- orthorhombic GaPSe4 in C2221, orthorhombic: r2SCAN+rVV10 energy above hull (E_hull) 51 meV atom⁻¹, cohesive energy of the solid 3.19 eV/atom, crystal density 4.51 g/cm^3
- amorphous In74Hf26 oxide: r2SCAN+rVV10 (remark: a learned potential made the glass) mean Z*_Hf 4.89 e, mean Z*_In 3.30 e, mean Z*_O -2.29 e
- amorphous Zr0.54Al0.23Sc0.23O1.77: r2SCAN+rVV10 (remark: a learned potential made the glass) mean Z*_Al 3.02 e, mean Z*_O -2.41 e, mean Z*_Sc 3.81 e, mean Z*_Zr 5.01 e
- orthorhombic ordered Sr0.5Ca0.5Ag in Amm2, orthorhombic: DFT (r2SCAN) T_vis of a 10 nm film 43 %, spectral width of the indefinite-permittivity range 0.00 eV, interband ε_2 averaged over 800–2500 nm 27